Computed values

According to r2SCAN + SOC, SSi₂Te₃ (space group Cm, monoclinic) (remark: The undoped crystal's own electrons and holes change the coefficient by 10 μV/K or more up to 10¹⁹ per cm³ at 900 K, and the second set's often at heavier doping and lower temperature too. Those values hang on the gap, and on giving electrons and holes the same relaxation time. r2SCAN usually makes a gap too narrow. HSE06 gives these bands a gap of 1.38 eV) has a Seebeck coefficient α at 600 K without doping of -400 μV/K and a Seebeck coefficient α at 900 K without doping of -305 μV/K.
At the HSE06 + SOC level, AgGe2As3 (space group Cc) shows a 300 K undoped thermopower along the axis of third-highest σ of 13 μV/K, a 600 K undoped thermopower along the axis of third-highest σ of -4 μV/K and a 900 K undoped thermopower along the axis of third-highest σ of -24 μV/K.
According to HSE06 + SOC, Ag₂Se₃Si (space group Cmc2₁, orthorhombic) has a Seebeck coefficient along a at zero doping and T = 900 K of -143 μV/K, a Seebeck tensor component Sbb at 900 K without doping of -662 μV/K and an undoped c-axis Seebeck coefficient at 900 K of -729 μV/K.
According to r2SCAN + SOC, B₂CRh₂Th (space group I4/mmm, tetragonal) (remark: The undoped crystal's own electrons and holes change the coefficient by 10 μV/K or more up to 10²¹ per cm³ at 300 K, up to 10²¹ at 600 K and up to 10²¹ at 900 K, and the second set's often at heavier doping and lower temperature too. Those values, of which some even have their sign reversed, hang on the overlap, and on giving electrons and holes the same relaxation time. r2SCAN can close a real gap) has a Seebeck coefficient along a at zero doping and T = 300 K of 4 μV/K, a Seebeck coefficient along a at zero doping and T = 600 K of 2 μV/K, a Seebeck coefficient along a at zero doping and T = 900 K of 2 μV/K, an undoped c-axis Seebeck coefficient at 300 K of -3 μV/K, an undoped c-axis Seebeck coefficient at 600 K of -7 μV/K and an undoped c-axis Seebeck coefficient at 900 K of -10 μV/K.
According to HSE06 + SOC, HgTe₂Zn (space group P4̄m2, tetragonal) has a Seebeck coefficient α at 600 K without doping of -426 μV/K and a Seebeck coefficient α at 900 K without doping of -284 μV/K.
At the HSE06 + SOC level, Cu₂GaInTe₄ (space group I4̄2m, tetragonal) shows a Seebeck coefficient along a at zero doping and T = 300 K of -426 μV/K, a Seebeck coefficient along a at zero doping and T = 600 K of -269 μV/K, a Seebeck coefficient along a at zero doping and T = 900 K of -202 μV/K, an undoped c-axis Seebeck coefficient at 300 K of -335 μV/K, an undoped c-axis Seebeck coefficient at 600 K of -194 μV/K and an undoped c-axis Seebeck coefficient at 900 K of -138 μV/K.
According to HSE06 + SOC, HfP₂ (space group Pnma, orthorhombic) has a Seebeck coefficient α at 300 K without doping of 1 μV/K, a Seebeck coefficient α at 600 K without doping of 2 μV/K and a Seebeck coefficient α at 900 K without doping of 0 μV/K.
At the r2SCAN + SOC level, BaSn₂Sr₃ (space group Pmc2₁, orthorhombic) (remark: The undoped crystal's own electrons and holes change the coefficient by 10 μV/K or more up to 10¹⁹ per cm³ at 600 K and up to 10²⁰ at 900 K, and the second set's often at heavier doping and lower temperature too. Those values, of which some even have their sign reversed, hang on the gap, and on giving electrons and holes the same relaxation time. r2SCAN usually makes a gap too narrow) shows a Seebeck coefficient α at 300 K without doping of -307 μV/K, a Seebeck coefficient α at 600 K without doping of -221 μV/K and a Seebeck coefficient α at 900 K without doping of -195 μV/K.
At the r2SCAN + SOC level, IrSbTe (space group P2₁3, cubic) (remark: The undoped crystal's own electrons and holes change the coefficient by 10 μV/K or more up to 10¹⁸ per cm³ at 900 K, and the second set's often at heavier doping and lower temperature too. Those values hang on the gap, and on giving electrons and holes the same relaxation time. r2SCAN usually makes a gap too narrow. HSE06 gives these bands a gap of 1.22 eV) shows a Seebeck coefficient α at 600 K without doping of 369 μV/K and a Seebeck coefficient α at 900 K without doping of 200 μV/K.
At the r2SCAN + SOC level, BiCa₂IrO₈ (space group Cmmm, orthorhombic) (remark: The undoped crystal's own electrons and holes change the coefficient by 10 μV/K or more up to 10¹⁹ per cm³ at 600 K and up to 10²⁰ at 900 K, and the second set's often at heavier doping and lower temperature too. Those values hang on the gap, and on giving electrons and holes the same relaxation time. r2SCAN usually makes a gap too narrow. HSE06 gives these bands a gap of 1.25 eV) shows an undoped c-axis Seebeck coefficient at 300 K of 352 μV/K, an undoped c-axis Seebeck coefficient at 600 K of 264 μV/K and an undoped c-axis Seebeck coefficient at 900 K of 216 μV/K.
At the r2SCAN + SOC level, BaIn₂ (space group Imma, orthorhombic) (remark: The undoped crystal's own electrons and holes change the coefficient by 10 μV/K or more up to 10²¹ per cm³ at 300 K, up to 10²¹ at 600 K and up to 10²¹ at 900 K, and the second set's often at heavier doping and lower temperature too. Those values hang on the overlap, and on giving electrons and holes the same relaxation time. r2SCAN can close a real gap. HSE06 gives these bands no gap) shows a Seebeck coefficient α at 300 K without doping of 1 μV/K, a Seebeck coefficient α at 600 K without doping of 2 μV/K and a Seebeck coefficient α at 900 K without doping of 3 μV/K.
According to r2SCAN + SOC, Ga₂Te₃ (space group Imm2, orthorhombic) (remark: The undoped crystal's own electrons and holes change the coefficient by 10 μV/K or more up to 10¹⁸ per cm³ at 600 K and up to 10¹⁹ at 900 K, and the second set's often at heavier doping and lower temperature too. Those values, of which some even have their sign reversed, hang on the gap, and on giving electrons and holes the same relaxation time. r2SCAN usually makes a gap too narrow. HSE06 gives these bands a gap of 0.92 eV) has a Seebeck coefficient α at 300 K without doping of -288 μV/K, a Seebeck coefficient α at 600 K without doping of -179 μV/K and a Seebeck coefficient α at 900 K without doping of -148 μV/K.